First-principles data

We ran HSE06 on Li4WO5 [P-1] and found that its magnetic moment is 0.00 μB per formula unit.
When C15H16Br2Cl2O4V [P2/c] is calculated with r2SCAN+rVV10, the magnetic moment per formula unit is 0.00 μB.
We ran PBE+U on CoSrRbO3 [#64] and found that its net moment per formula unit is 0.00 μB.
We ran SCAN on VRbO2 [#123] (remark: another spin order may be lower) and found that its magnetic moment per formula unit is 2.0 μB.
We ran GGA-PBE on AlCaGe [#187] and found that its magnetic moment is 0.00 μB per formula unit.
We ran optB86b-vdW on HoLi3Sb2 [#164] (remark: 4f moments left out) and found that its net magnetic moment is 0.00 μB per formula unit.
When Fe7Rh [#225] is calculated with r²SCAN (remark: another spin order may be lower), the magnetic moment is 21.10 μB per formula unit.
We ran r2SCAN+rVV10 on Y2C2Sb [#12] and found that its total spin moment is 0.00 μB/formula unit.
We ran r2SCAN+rVV10 on Zn2NBr [#33] and found that its magnetic moment is 0.00 μB per formula unit.
We ran r2SCAN+U on NiK2O2 [#139] and found that its magnetic moment is 0.00 μB per formula unit.
When Cs4IrRhBr10 [I4/mmm] is calculated with optB88-vdW (remark: another spin order may be lower), the net magnetic moment is 1.02 μB/formula unit.
We ran r2SCAN+U on CrLi2O3 [#15] and found that its total spin moment is 0.00 μB per formula unit.
When O3-CoNaO2 is calculated with r2SCAN+rVV10, the total magnetic moment is 0.00 μB/formula unit.
We ran LDA on MnV2O6 [C2/m] and found that its magnetic moment per formula unit is 5.00 μB.
When CuAgLi2F6 [#148] is calculated with HSE06, the magnetic moment is 0.00 μB per formula unit.
When MoBO3 [#167] is calculated with r2SCAN+U, the total spin moment is 0.00 μB/formula unit.